Calculated properties

Formula & Symmetry & Functional & Remark & Magnetic moment [μB per formula unit] \\
\hline
Sr3Cr2O8 & C2/c & r2SCAN+U & - & 0.00 \\
vanadium(III) oxybromide & R-3m & r2SCAN+rVV10 & the magnetic order is undecided & 2.00 \\
KBaW2O3N3 & Cmc21 & DFT-r2SCAN & - & 0.00 \\
LuMoGe & P4/nmm & DFT-r2SCAN & - & 0.23 \\
Li2MnCl4 & Fmmm & DFT-PBE & - & 0.00 \\
Ca3InN3 & P63/m & DFT-r2SCAN & - & 0.00 \\
tantalum phosphide & I41md & DFT-r2SCAN & - & 0.00 \\
FeGeS2 & C2/c & r2SCAN+rVV10 & - & 0.00 \\
Fe7B3 & P63mc & DFT-PBEsol & - & 11.93 \\
CuMn2InS4 & I-42m & DFT-PBEsol & - & 0.00 \\
MnCo2Ir5 & Amm2 & DFT-r2SCAN & - & 0.00 \\
RhSbCo2O6 & R3 & DFT-r2SCAN & - & 0.00 \\
Sr2UCu2S5 & C2/m & BEEF-vdW & - & 2.0 \\
Li2O2 & Pnnm & DFT-r2SCAN & - & 0.00 \\
CsNb16C8P4Se8 & P-6m2 & DFT-r2SCAN & - & 0.00 \\
Co2AgPd & P2/m & DFT-PBE & another spin order may be lower & 3.83 \\
Ti4NiAg & P4/mmm & DFT-r2SCAN & the magnetic order is undecided & 0.00 \\
ScHfB4 & C2/m & DFT-PBEsol & - & 0.00 \\
potassium hydrogen sulfate & P21 & r2SCAN+rVV10 & - & 0.00 \\
Ag2CuPTe4 & I-4 & HSEsol & - & 0.00 \\
orthorhombic bismuth manganite & - & r2SCAN+U & - & 4.0 \\
KAcSn2O6 & Cm & DFT-r2SCAN & - & 0.00 \\
Y6NpO12 & R-3 & r2SCAN+U & - & 1.00 \\
Ca2(O2)F5 & Cmmm & DFT-r2SCAN & - & 1.00 \\
CoAuSe2Br4 & P21 & r2SCAN+rVV10 & - & 0.00 \\
Ti4MoC4 & I4/m & DFT-PBEsol & - & 0.00 \\
CoHf2Se6 & P-3m1 & r2SCAN+rVV10 & the magnetic order is undecided & 0.2 \\
Pt3AlO2 & R-3m & DFT-r2SCAN & the magnetic order is undecided & 0.71 \\
caesium telluride & P42/mnm & DFT-r2SCAN & - & 0.00 \\
Ba2OTe & P4/nmm & DFT-r2SCAN & - & 0.00 \\
Cu3AsS4 & I-42m & HSEsol & - & 0.00 \\
MnPdCo3Ni3 & Amm2 & DFT-r2SCAN & another spin order may be lower & 11.53 \\